Crystal; Space group; Case; Method; Result; lab value
RbS3Cl; R3m; -; PBEsol; "lowest optical phonon at the zone centre (negative if imaginary) -69.14 cm⁻¹; mean electronic relative permittivity 4.136; long-wavelength refractive index (mean over directions) 2.034"; -
cubic BN; F-43m; -1.5% biaxial strain in the (001) plane; SevenNet-0+D3(BJ) (machine-learned potential); lowest optical phonon at the zone centre (negative if imaginary) 806.4 cm⁻¹; -
cristobalite-type BPO4; I-4; +3% biaxial strain in the (100) plane; PBEsol; "lowest optical phonon at the zone centre (negative if imaginary) 198.8 cm⁻¹; mean lattice thermal conductivity at 300 K 38.75 W/(m K); lattice thermal conductivity across the c axis at 300 K 39.61 W/(m K); lattice thermal conductivity along the c axis at 300 K 37.04 W/(m K); mean lattice thermal conductivity at 300 K with a single isotope of each element 38.91 W/(m K)"; -
A7 Sb; -; +2% biaxial strain in the (0001) plane; SevenNet-0 (machine-learned potential); lowest optical phonon at the zone centre (negative if imaginary) 88.10 cm⁻¹; -
rhombohedral AlBP2; R3m; +2% uniaxial strain along [11-20]; PBEsol; "lowest optical phonon at the zone centre (negative if imaginary) 127.5 cm⁻¹; mean lattice thermal conductivity at 300 K 53.06 W/(m K); lattice thermal conductivity across the c axis at 300 K 52.28 W/(m K); lattice thermal conductivity along the c axis at 300 K 54.63 W/(m K); mean lattice thermal conductivity at 300 K with a single isotope of each element 53.76 W/(m K)"; -
tetragonal Pb3Sn2S7; I4/mmm; -; PET-OMat-S (machine-learned potential); lowest optical phonon at the zone centre (negative if imaginary) -109.0 cm⁻¹; -
orthorhombic TaW3; Cmmm; -; PET-MAD-S 1.6 (machine-learned potential); lowest optical phonon at the zone centre (negative if imaginary) 87.28 cm⁻¹; -
trigonal PtCuAl; P3m1; -; PBEsol; "lowest optical phonon at the zone centre (negative if imaginary) 86.58 cm⁻¹; resistivity from phonons at 300 K (in the basal plane) 9.258 μΩ cm; resistivity from phonons at 300 K (along c) 7.324 μΩ cm; electron-phonon coupling constant λ 0.366; electrons' mean free path at 300 K 10.14 nm"; -
beta-Sn; -; -; PBEsol; lowest optical phonon at the zone centre (negative if imaginary) 44.74 cm⁻¹; -
tetragonal TeSe; P4/mmm; -0.75% uniaxial strain along [110]; PBEsol; lowest optical phonon at the zone centre (negative if imaginary) 88.79 cm⁻¹; -
CaF2-type PtAl2; -; -; MEAM (force field); lowest optical phonon at the zone centre (negative if imaginary) 346.8 cm⁻¹; -
MgSnZn2O4; P-42m; -; MACE-MPA-0+D3(BJ) (machine-learned potential); lowest optical phonon at the zone centre (negative if imaginary) 72.76 cm⁻¹; -
HgZn2S2Te; P3m1; -; Stillinger-Weber (force field); lowest optical phonon at the zone centre (negative if imaginary) 55.25 cm⁻¹; -
ZrSiC2; R3m; -; PBEsol; lowest optical phonon at the zone centre (negative if imaginary) 128.6 cm⁻¹; -
rhombohedral NaAsCO; R3m; -; PBEsol; "lowest optical phonon at the zone centre (negative if imaginary) 10.60 cm⁻¹; mean electronic relative permittivity 2.587; long-wavelength refractive index (mean over directions) 1.608; birefringence (extraordinary less ordinary index) 0.152"; -
alpha-Ti; P63/mmc; +1.6% biaxial strain in the (0001) plane, other dimensions held; r2SCAN; lowest optical phonon at the zone centre (negative if imaginary) 150.0 cm⁻¹; -
2H-GaSb; -; -1.5% uniaxial strain along [0001]; PBEsol; lowest optical phonon at the zone centre (negative if imaginary) 28.79 cm⁻¹; -
antifluorite Na2O; -; at 5 GPa; PBEsol; "lowest optical phonon at the zone centre (negative if imaginary) 265.1 cm⁻¹; mean lattice thermal conductivity at 300 K 14.09 W/(m K); mean lattice thermal conductivity at 300 K with a single isotope of each element 14.09 W/(m K)"; -
hexagonal AgCuSi; P6_3/mmc; -; PET-MAD-S 1.6 (machine-learned potential); lowest optical phonon at the zone centre (negative if imaginary) -111.9 cm⁻¹; -
trigonal Zr2CP; P-3m1; -; PET-OMat-S (machine-learned potential); lowest optical phonon at the zone centre (negative if imaginary) 175.9 cm⁻¹; -
hexagonal WS2; P6_3/mmc; +3% biaxial strain in the (0001) plane; PBE+D3(BJ); "lowest optical phonon at the zone centre (negative if imaginary) 27.26 cm⁻¹; mean electronic relative permittivity 12.05"; unstrained WS2 (3R, R3m): electronic permittivity = 6.8 (along c, 77 K, derived from reflectance at 0.83 um, liquid-nitrogen temperature)
marcasite FeS2; -; at 10 GPa; PBEsol; "lowest optical phonon at the zone centre (negative if imaginary) 217.7 cm⁻¹; mean lattice thermal conductivity at 300 K 96.79 W/(m K); mean lattice thermal conductivity at 300 K with a single isotope of each element 106.1 W/(m K)"; FeS2 (pyrite, Pa-3) at ambient pressure: thermal conductivity = 38.9 W/(m K) (single crystal, 295 K)
tetragonal WSiAs; P4/nmm; -; PET-MAD-S 1.6 (machine-learned potential); lowest optical phonon at the zone centre (negative if imaginary) 116.3 cm⁻¹; -
AlB2-type YB2; -; -; PET-MAD-S 1.6 (machine-learned potential); lowest optical phonon at the zone centre (negative if imaginary) 323.5 cm⁻¹; -
rock-salt HfN; -; +1% biaxial strain in the (001) plane; SevenNet-0 (machine-learned potential); lowest optical phonon at the zone centre (negative if imaginary) 327.8 cm⁻¹; -
AlBNP; P3m1; -1.5% uniaxial strain along [1-100], other dimensions held; PET-MAD-S 1.6+D3(BJ) (machine-learned potential); lowest optical phonon at the zone centre (negative if imaginary) 196.0 cm⁻¹; -
hexagonal close-packed Y; -; -; LDA; lowest optical phonon at the zone centre (negative if imaginary) 85.96 cm⁻¹; -
cubic CdF2; -; -; PET-OMat-S (machine-learned potential); lowest optical phonon at the zone centre (negative if imaginary) 197.2 cm⁻¹; -
trigonal HfMoCO; P3m1; -; PBEsol; "lowest optical phonon at the zone centre (negative if imaginary) 138.8 cm⁻¹; resistivity from phonons at 300 K (in the basal plane) 41.81 μΩ cm; resistivity from phonons at 300 K (along c) 624.0 μΩ cm; electron-phonon coupling constant λ 0.567; electrons' mean free path at 300 K 4.718 nm"; -
tetragonal TaNbC2; P4/mmm; -; PBEsol; lowest optical phonon at the zone centre (negative if imaginary) 180.9 cm⁻¹; -
tetragonal TaSiC2; P-4m2; -; PET-OMAD-S (machine-learned potential); lowest optical phonon at the zone centre (negative if imaginary) 214.0 cm⁻¹; -
hexagonal Pd3Cu3Sn2; P-6m2; -; r2SCAN; lowest optical phonon at the zone centre (negative if imaginary) 56.53 cm⁻¹; -